First-principles data

monoclinic Cr₅CsS₈ (space group C2/m, #12), at 300 K by DFT (r2SCAN) => 50% quantile of the κL-weighted phonon frequency distribution 82 cm^-1, 90% quantile of the κL-weighted phonon frequency distribution 187 cm^-1
MnTiTeO6 (space group P-31c), at 300 K by r2SCAN+U => 50% quantile of the κL-weighted phonon frequency distribution 71 cm^-1, 90% quantile of the κL-weighted phonon frequency distribution 195 cm^-1
orthorhombic AgLaCaTe₂Se (space group Cmcm, #63), at 300 K by r2SCAN+rVV10 => 50% quantile of the κL-weighted phonon frequency distribution 34 cm^-1, 90% quantile of the κL-weighted phonon frequency distribution 108 cm^-1
Tb2S3 (space group Pnma), at 600 K by DFT (r2SCAN) => 50% quantile of the κL-weighted phonon frequency distribution 51 cm^-1, 90% quantile of the κL-weighted phonon frequency distribution 130 cm^-1
Pd7Se4 (space group P21212), at 300 K by DFT (r2SCAN) => 50% quantile of the κL-weighted phonon frequency distribution 37 cm^-1, 90% quantile of the κL-weighted phonon frequency distribution 110 cm^-1
triclinic GaCuI₃Br (space group P1, #1), at 300 K by r2SCAN+rVV10 => 50% quantile of the κL-weighted phonon frequency distribution 24 cm^-1, 90% quantile of the κL-weighted phonon frequency distribution 52 cm^-1
γ-eucryptite (LiAlSiO4) (space group Pc), at 300 K by DFT (r2SCAN) => 50% quantile of the κL-weighted phonon frequency distribution 69 cm^-1, 90% quantile of the κL-weighted phonon frequency distribution 194 cm^-1